{"formula": "Rh3Si", "sg": "Pnma, #62", "xc": "r2SCAN meta-GGA", "absorption cross section per unit volume of a small sphere in water from 400 to 700 nm [μm²/μm³]": 11, "absorption cross section per unit volume of a small sphere in water from 700 to 1350 nm [μm²/μm³]": 3.5}
{"formula": "Sn3CoCa", "sg": "I4mm, #107", "xc": "r2SCAN meta-GGA", "absorption cross section per unit volume of a small sphere in water from 400 to 700 nm [μm²/μm³]": 14, "absorption cross section per unit volume of a small sphere in water from 700 to 1350 nm [μm²/μm³]": 4.2}
{"formula": "Au3NiHf2", "sg": "P4mm, #99", "xc": "r2SCAN meta-GGA", "absorption cross section per unit volume of a small sphere in water from 400 to 700 nm [μm²/μm³]": 8.5, "absorption cross section per unit volume of a small sphere in water from 700 to 1350 nm [μm²/μm³]": 4.7}
{"formula": "Hf4AgTe8", "sg": "F-43m, #216", "xc": "r2SCAN+rVV10", "absorption cross section per unit volume of a small sphere in water from 400 to 700 nm [μm²/μm³]": 16, "absorption cross section per unit volume of a small sphere in water from 700 to 1350 nm [μm²/μm³]": 3.6}
{"formula": "Hf3N2", "sg": "R-3c, #167", "xc": "r2SCAN meta-GGA", "absorption cross section per unit volume of a small sphere in water from 400 to 700 nm [μm²/μm³]": 19, "absorption cross section per unit volume of a small sphere in water from 700 to 1350 nm [μm²/μm³]": 7.1}
{"formula": "ZnAu2Cu5", "sg": "I4/mmm, #139", "xc": "r2SCAN meta-GGA", "absorption cross section per unit volume of a small sphere in water from 400 to 700 nm [μm²/μm³]": 30, "absorption cross section per unit volume of a small sphere in water from 700 to 1350 nm [μm²/μm³]": 1.2}
{"formula": "Ru6Sc5La", "sg": "Immm, #71", "xc": "r2SCAN meta-GGA", "absorption cross section per unit volume of a small sphere in water from 400 to 700 nm [μm²/μm³]": 15, "absorption cross section per unit volume of a small sphere in water from 700 to 1350 nm [μm²/μm³]": 6.2}
{"formula": "L10 PdZn", "sg": "P4/mmm", "xc": "r2SCAN meta-GGA", "absorption cross section per unit volume of a small sphere in water from 400 to 700 nm [μm²/μm³]": 28, "absorption cross section per unit volume of a small sphere in water from 700 to 1350 nm [μm²/μm³]": 4.1}